cubic LaAlO$_{3}$, conduction electrons | r2SCAN + spin-orbit coupling | highest power factor over relaxation time (300 K) 6.1 ×10¹⁰ W/(m K² s) | highest power factor over relaxation time (600 K) 16 ×10¹⁰ W/(m K² s) | highest power factor over relaxation time (900 K) 27 ×10¹⁰ W/(m K² s)
Pb$_{2}$HfO$_{4}$ (Pbam) | B3LYP | static permittivity 21.0
Hg$_{5}$S$_{4}$Se (R3m) | PBEsol | lowest optical phonon at the zone centre (negative if imaginary) 17.63 cm⁻¹
Sr16V12O39 (P1) | r2SCAN+U | shear modulus 89 GPa | Young's modulus 222 GPa